lanthanum silver oxysulfide in I-4m2 | DFT (PBEsol) | unit-cell volume: 317.5 Å³ | number of formula units Z: 4
Pd4NiIn5 in P4/mmm | r²SCAN+rVV10 | unit-cell volume: 167.5 Å³ | number of formula units Z: 1
InGaAl2P4 in P-42m | PET-OMat-S+D3(BJ) (machine-learned potential) | unit-cell volume: 171.5 Å³ | number of atoms in the cell: 8
TiNb4Sn2Si in I4/mcm | DFT (PBEsol) | unit-cell volume (Z = 4): 559.0 Å³
GeSeS in P21/c | r²SCAN+rVV10 | unit-cell volume: 312.7 Å³ | number of formula units Z: 4
rhombohedral barium bismuthate | DFT (PBEsol) | unit-cell volume (hexagonal axes, Z = 6): 491.8 Å³
SrAu2SnS4 in I222 | r2SCAN meta-GGA | unit-cell volume: 413.4 Å³ | number of formula units Z: 2
MgGa2Sb2 in R-3m | DFT-LDA | unit-cell volume (hexagonal axes): 376.2 Å³ | number of formula units Z: 3
ZnBeS2 in F-43m | r2SCAN meta-GGA | unit-cell volume: 1088 Å³ | number of atoms in the cell: 64
Sc3In2N5 in I4/mmm | PET-OMAD-S (machine-learned potential) | unit-cell volume: 234.6 Å³ | number of formula units Z: 2 | volume per atom: 11.73 Å³
MgPd5Ga2 in I4/mmm | PET-MAD-S 1.6 (machine-learned potential) | unit-cell volume: 237.9 Å³ | number of formula units Z: 2
MoSSe in P-6m2 | PBE+D3(BJ) | unit-cell volume: 110.5 Å³ | number of formula units Z: 2 | volume per atom: 18.41 Å³